Compound, Space group, Theory, Formation energy [eV/atom]
Cd₂GeSiAs₄, "I4̄, #82", r2SCAN meta-GGA, -0.18